First-principles data

crystal  symmetry  theory  result
HgBr2·H2O  No. 36  r2SCAN+rVV10  nearest neighbours (O–H) 0.97 Å; nearest neighbours (H–Br) 2.43 Å; nearest neighbours (Hg–Br) 2.44 Å
MnHfN2  I41/amd  DFT-r2SCAN  nearest neighbours (Hf–N) 2.19 Å; nearest neighbours (Mn–N) 2.19 Å
Al1 Cl4  No. 12  r2SCAN+rVV10  nearest neighbours (Cl–Cl) 1.99 Å; nearest neighbours (Al–Cl) 2.32 Å
Hf1 Mo1 Ni1 Ti1  No. 216  DFT-r2SCAN  nearest neighbours (Hf–Mo) 2.73 Å; nearest neighbours (Hf–Ni) 2.73 Å; nearest neighbours (Ti–Mo) 2.73 Å
Ba2Np3Se8  C2/m  r2SCAN+rVV10  nearest neighbours (Np–Se) 2.78 Å; nearest neighbours (Ba–Se) 3.20 Å
Fe1 In1 N1 Ni2  No. 123  DFT-r2SCAN  nearest neighbours (Fe–N) 1.92 Å; nearest neighbours (Ni–N) 1.94 Å; nearest neighbours (Ni–In) 2.73 Å
YAuP2  P4/nmm  DFT-r2SCAN  nearest neighbours (Au–P) 2.70 Å; nearest neighbours (P–P) 2.73 Å; nearest neighbours (Y–P) 2.88 Å
Sc5CuIn4  P4/mmm  DFT-r2SCAN  nearest neighbours (Sc–Cu) 2.79 Å; nearest neighbours (Sc–In) 3.11 Å
C8H11ClCoN3O5P  No. 12  r2SCAN+rVV10  nearest neighbours (Co–Cl) 2.42 Å
SrSe2F10  C2/c  r2SCAN+rVV10  nearest neighbours (Se–F) 1.77 Å; nearest neighbours (Sr–F) 2.53 Å
Br4 O1 Re1 Tl1  No. 12  r2SCAN+rVV10  nearest neighbours (Re–O) 1.88 Å; nearest neighbours (Re–Br) 2.50 Å; nearest neighbours (Tl–Br) 3.29 Å
Pd2 Pt3 Rh3  No. 12  DFT-r2SCAN  nearest neighbours (Rh–Rh) 2.67 Å; nearest neighbours (Rh–Pt) 2.73 Å; nearest neighbours (Pd–Pt) 2.74 Å; nearest neighbours (Rh–Pd) 2.74 Å